Formula  Space group  System  Method  Result
C  Fd-3m  +0.8% uniaxial strain along [001]  DFT (PBEsol)  E_strain 0.711 meV/atom; axial stress under uniaxial loading (tensile positive) 8.286 GPa
TiMoN2  Imm2  -0.8% biaxial strain in the (001) plane  DFT (PBE)  E_strain 3.216 meV/atom; half-trace of the in-plane stress tensor (compression negative) -6.305 GPa
zinc blende BeTe  -  -0.8% biaxial strain in the (001) plane  PET-MAD-S 1.6 (machine-learned potential)  E_strain 0.793 meV/atom; half-trace of the in-plane stress tensor (compression negative) -0.755 GPa
SiC  P3m1  -1.5% biaxial strain in the (0001) plane  PET-OMat-S (machine-learned potential)  E_strain 8.478 meV/atom; half-trace of the in-plane stress tensor (compression negative) -8.702 GPa
GaBP2  P-4m2  -1.5% biaxial strain in the (001) plane, other dimensions held  optB88-vdW  E_strain 5.914 meV/atom; half-trace of the in-plane stress tensor (compression negative) -4.035 GPa
SnSi3  P3m1  -0.8% biaxial strain in the (0001) plane  PET-OMat-S (machine-learned potential)  E_strain 1.464 meV/atom; half-trace of the in-plane stress tensor (compression negative) -1.236 GPa
delafossite CuGaO2  R-3m  +2.4% biaxial strain in the (0001) plane  PET-OMat-S (machine-learned potential)  E_strain 9.640 meV/atom; half-trace of the in-plane stress tensor (compression negative) 5.449 GPa
BN  F-43m  -3% biaxial strain in the (001) plane  DFT (PBE)  E_strain 31.29 meV/atom; half-trace of the in-plane stress tensor (compression negative) -29.10 GPa
ordered Mg0.5Zn0.5Se  R-3m  +2% biaxial strain in the (0001) plane  DFT (PBEsol)  E_strain 6.461 meV/atom; half-trace of the in-plane stress tensor (compression negative) 2.789 GPa
ω-Ti  -  -0.5% uniaxial strain along [1-100]  PET-OMAD-S (machine-learned potential)  E_strain 0.231 meV/atom; axial stress under uniaxial loading (tensile positive) -0.849 GPa
ordered In0.5Ga0.5Se  R3m  +1.5% uniaxial strain along [1-100]  DFT-LDA  E_strain 1.295 meV/atom; axial stress under uniaxial loading (tensile positive) 1.069 GPa
GaN  -  -2.25% biaxial strain in the (0001) plane  PBEsol+D3  E_strain 17.46 meV/atom; half-trace of the in-plane stress tensor (compression negative) -10.53 GPa
SrSbSe2F  P4/nmm  +2.4% biaxial strain in the (001) plane, other dimensions held  r2SCAN+D3(BJ)  E_strain 11.12 meV/atom; half-trace of the in-plane stress tensor (compression negative) 3.097 GPa
AlB2-type YB2  -  +1.5% biaxial strain in the (10-10) plane  PET-MAD-S 1.6 (machine-learned potential)  E_strain 6.087 meV/atom; half-trace of the in-plane stress tensor (compression negative) 5.168 GPa
ordered Sn0.5Si0.5O2  I-4  -3.6% uniaxial strain along [001], other dimensions held  DFT (PBEsol)  E_strain 3.024 meV/atom; axial stress under uniaxial loading (tensile positive) -1.119 GPa
ordered Sn0.5Ge0.5  I-4m2  +1% biaxial strain in the (110) plane  PET-OMAD-S (machine-learned potential)  E_strain 1.468 meV/atom; half-trace of the in-plane stress tensor (compression negative) 1.023 GPa